Simulation summary

trigonal LuSnSbO6 (P312, no. 149) by r2SCAN meta-GGA -> number of 5d electrons per lutetium atom in filled states 1.1, occupied Lu 5d band centre relative to the VBM -2.60 eV, number of 4f electrons per lutetium atom in filled states 14, occupied Lu 4f band centre relative to the VBM -1.67 eV, number of 5s electrons per tin atom in filled states 0.6, occupied Sn 5s band centre relative to the VBM -5.95 eV
α-GeTe, C_Te, in the growth that favours it most by r2SCAN+rVV10 with HSE06 band edges (remark: further charges may be stable) -> E_f(q = 0, EF = E_VBM) 3.65 eV, E_f(q = -1, EF = E_VBM) 3.65 eV, E_f(q = -2, EF = E_VBM) 3.66 eV
orthorhombic MgSc2Se4 (Imma, no. 74) by r2SCAN meta-GGA -> ΔHf -1.8 eV atom⁻¹
chalcopyrite AgAlSe2 (I-42d, no. 122) by rVV10 -> ΔHf -0.6 eV atom⁻¹
monoclinic AcCuPuO6 (C2, no. 5) by r2SCAN+U -> shortest Pu–O bond length 1.94 Å, shortest Cu–O bond length 1.95 Å, shortest Ac–O bond length 2.47 Å
tetragonal LaYAg2Bi4 (P4mm, no. 99) by r2SCAN+rVV10 -> volume-normalized absorption cross section of a small nanosphere in water (400–700 nm) 13 μm²/μm³, volume-normalized absorption cross section of a small nanosphere in water (700–1350 nm) 6.3 μm²/μm³
Rb2Zr(AsO4)2 (P-3) by HSE06 hybrid DFT -> computed band-gap energy 6.1 eV
NaCuSbTe3 (P21/m) by r2SCAN+rVV10 -> number of 3d electrons per copper atom in filled states 9.8, Cu 3d-band center vs. EF (occupied states) -2.47 eV, number of 5s electrons per antimony atom in filled states 1.9, Sb 5s-band center vs. EF (occupied states) -8.86 eV, number of 5p electrons per antimony atom in filled states 2.7, number of 5s electrons per tellurium atom in filled states 1.8